First-principles data

- monoclinic Ca2 Li3 O6 Sb1 (C2/m, no. 12): r²SCAN magnetic moment 0.00 μB per formula unit
- rhombohedral Hg2 Mg1 O2 (R-3m, no. 166): r²SCAN magnetic moment 0.00 μB per formula unit